| compound | symmetry | functional | specific heat capacity at 300 K [J/g·K] |
|---|---|---|---|
| β-HfMo$_{2}$O$_{8}$ | - | r2SCAN | 0.402 |
| β-MoSi$_{2}$ | P6$_{2}$22 | r2SCAN | 0.421 |
| wurtzite ZnSe | P6$_{3}$mc | r2SCAN | 0.330 |
| ordered Ga$_{0.25}$Al$_{0.75}$Sb | P$\bar{4}$3m | r2SCAN+rVV10 | 0.289 |